| Crystal | Symmetry | Method | Result |
|---|---|---|---|
| B2 InYb | - | r2SCAN meta-GGA | cohesive energy 2.83 eV/atom; states at Fermi level 0.77 per eV per atom; unenhanced Sommerfeld coefficient 3.62 mJ/(mol K²); density 8.91 g/cm³; formation energy with spin-orbit coupling -0.625 eV/atom |
| CaCrIn₅ | P4/mmm | r2SCAN meta-GGA | cohesive energy 2.73 eV/atom; states at Fermi level 0.36 per eV per atom; unenhanced Sommerfeld coefficient 5.88 mJ/(mol K²); density 6.44 g/cm³ |
| B₄CrMg | P6/mmm | r2SCAN meta-GGA | cohesive energy 5.27 eV/atom; states at Fermi level 0.28 per eV per atom; unenhanced Sommerfeld coefficient 3.96 mJ/(mol K²); density 3.79 g/cm³ |
| Cr₃Nb₂Si₃ | Amm2 | r2SCAN meta-GGA | cohesive energy 5.05 eV/atom; states at Fermi level 0.68 per eV per atom; unenhanced Sommerfeld coefficient 12.72 mJ/(mol K²); density 6.36 g/cm³ |
| FeMn₅Nb₆ | Immm | r2SCAN meta-GGA | cohesive energy 4.91 eV/atom; states at Fermi level 0.43 per eV per atom; unenhanced Sommerfeld coefficient 12.4 mJ/(mol K²); density 8.62 g/cm³ |
| V12Zn3Ge | Pmmm | r2SCAN meta-GGA | cohesive energy 4.13 eV/atom; states at Fermi level 0.91 per eV per atom; unenhanced Sommerfeld coefficient 34.4 mJ/(mol K²); density 6.65 g/cm³ |
| AlCuVZn | P4mm | r2SCAN meta-GGA | cohesive energy 3.61 eV/atom; states at Fermi level 0.28 per eV per atom; unenhanced Sommerfeld coefficient 2.68 mJ/(mol K²); density 6.40 g/cm³ |
| AgIn₅ | P4/mmm | r2SCAN meta-GGA | cohesive energy 2.47 eV/atom; states at Fermi level 0.46 per eV per atom; unenhanced Sommerfeld coefficient 6.42 mJ/(mol K²); density 7.77 g/cm³ |